Calculated properties

1. MgPbCdO2ICl [Cm]: MS-B86bl ΔHf -1.24 eV/atom
2. Au3PSe4 [Pmn21, orthorhombic]: r2SCAN+rVV10 (remark: doubtful: it includes the strain energy of another functional's geometry) ΔHf 0.05 eV/atom